DFT-r2SCAN gives hexagonal NdPdTl [P-62m] (remark: metallic, and in good metals electrons carry most of the heat) a bulk/shear modulus ratio of 3.13, a vl of 3.38 km/s, a shear wave velocity of 1.60 km/s, a Debye sound velocity vD of 1.80 km/s, a Debye characteristic temperature of 187 K and a κL,min of 0.45 W m-1 K-1. r²SCAN+rVV10 predicts that monoclinic PdGa₂Br₈ [C2/m] has a bulk/shear modulus ratio of 1.95, a vl of 2.07 km/s, a shear wave velocity of 1.14 km/s, a Debye sound velocity vD of 1.27 km/s, a Debye characteristic temperature of 121 K and a κL,min of 0.25 W m-1 K-1. r²SCAN+rVV10 gives tetragonal Ba₄TiP₄ [P4₂/nmc] a bulk/shear modulus ratio of 2.35, a vl of 4.07 km/s, a shear wave velocity of 2.12 km/s, a Debye sound velocity vD of 2.37 km/s, a Debye characteristic temperature of 223 K and a κL,min of 0.46 W m-1 K-1. DFT-r2SCAN predicts that tetragonal Cu₂ZnInSe₄ [I-42m] (remark: metallic, and in good metals electrons carry most of the heat) has a bulk/shear modulus ratio of 3.05, a vl of 4.08 km/s, a shear wave velocity of 1.95 km/s, a Debye sound velocity vD of 2.19 km/s, a Debye characteristic temperature of 230 K and a κL,min of 0.55 W m-1 K-1. DFT-r2SCAN predicts that cubic CaAgAu₄ [F-43m] (remark: metallic, and in good metals electrons carry most of the heat) has a bulk/shear modulus ratio of 3.62, a vl of 3.37 km/s, a shear wave velocity of 1.52 km/s, a Debye sound velocity vD of 1.71 km/s, a Debye characteristic temperature of 188 K and a κL,min of 0.49 W m-1 K-1. DFT-r2SCAN predicts that CoSn2 [Cmce] (remark: metallic, and in good metals electrons carry most of the heat) has a bulk/shear modulus ratio of 1.26, a vl of 4.19 km/s, a shear wave velocity of 2.60 km/s, a Debye sound velocity vD of 2.87 km/s, a Debye characteristic temperature of 321 K and a κL,min of 0.74 W m-1 K-1. DFT-r2SCAN predicts that tetragonal Sc₄MgRu₃ [P4/mmm] (remark: metallic, and in good metals electrons carry most of the heat) has a bulk/shear modulus ratio of 2.30, a vl of 5.52 km/s, a shear wave velocity of 2.90 km/s, a Debye sound velocity vD of 3.24 km/s, a Debye characteristic temperature of 372 K and a κL,min of 0.93 W m-1 K-1. DFT-r2SCAN predicts that Ti6SnBi2 [P-62m] (remark: metallic, and in good metals electrons carry most of the heat) has a bulk/shear modulus ratio of 3.42, a vl of 4.44 km/s, a shear wave velocity of 2.04 km/s, a Debye sound velocity vD of 2.29 km/s, a Debye characteristic temperature of 252 K and a κL,min of 0.65 W m-1 K-1. DFT-r2SCAN predicts that tetragonal Sr₅Ga₂Sb [I4/mcm] (remark: metallic, and in good metals electrons carry most of the heat) has a bulk/shear modulus ratio of 1.53, a vl of 3.61 km/s, a shear wave velocity of 2.14 km/s, a Debye sound velocity vD of 2.37 km/s, a Debye characteristic temperature of 215 K and a κL,min of 0.41 W m-1 K-1. DFT-r2SCAN predicts that CeIr2Si [I41/amd] (remark: metallic, and in good metals electrons carry most of the heat) has a bulk/shear modulus ratio of 2.49, a vl of 4.58 km/s, a shear wave velocity of 2.34 km/s, a Debye sound velocity vD of 2.62 km/s, a Debye characteristic temperature of 296 K and a κL,min of 0.74 W m-1 K-1. DFT-r2SCAN predicts that tetragonal Mo₂Rh₃Zn [P4/mmm] (remark: metallic, and in good metals electrons carry most of the heat) has a bulk/shear modulus ratio of 2.00, a vl of 6.13 km/s, a shear wave velocity of 3.36 km/s, a Debye sound velocity vD of 3.74 km/s, a Debye characteristic temperature of 461 K and a κL,min of 1.2 W m-1 K-1. DFT-r2SCAN gives tetragonal BaAg₆Sn₂ [P4/mmm] (remark: metallic, and in good metals electrons carry most of the heat) a bulk/shear modulus ratio of 2.63, a vl of 3.42 km/s, a shear wave velocity of 1.72 km/s, a Debye sound velocity vD of 1.93 km/s, a Debye characteristic temperature of 202 K and a κL,min of 0.47 W m-1 K-1. DFT-r2SCAN predicts that antiperovskite tetramanganese nitride (remark: metallic, and in good metals electrons carry most of the heat) has a bulk/shear modulus ratio of 1.49, a vl of 6.45 km/s, a shear wave velocity of 3.84 km/s, a Debye sound velocity vD of 4.25 km/s, a Debye characteristic temperature of 545 K and a κL,min of 1.5 W m-1 K-1. DFT-r2SCAN predicts that orthorhombic Cu₆AuZn₅ [Immm] (remark: metallic, and in good metals electrons carry most of the heat) has a bulk/shear modulus ratio of 4.07, a vl of 4.35 km/s, a shear wave velocity of 1.87 km/s, a Debye sound velocity vD of 2.12 km/s, a Debye characteristic temperature of 269 K and a κL,min of 0.82 W m-1 K-1. DFT-r2SCAN gives orthorhombic BaHo₂ZnO₅ [Pnma] a bulk/shear modulus ratio of 2.01, a vl of 5.36 km/s, a shear wave velocity of 2.93 km/s, a Debye sound velocity vD of 3.27 km/s, a Debye characteristic temperature of 408 K and a κL,min of 1.1 W m-1 K-1. DFT-r2SCAN predicts that tetragonal YCuGa₂Al [I-4m2] (remark: metallic, and in good metals electrons carry most of the heat) has a bulk/shear modulus ratio of 1.50, a vl of 5.49 km/s, a shear wave velocity of 3.26 km/s, a Debye sound velocity vD of 3.61 km/s, a Debye characteristic temperature of 414 K and a κL,min of 0.99 W m-1 K-1.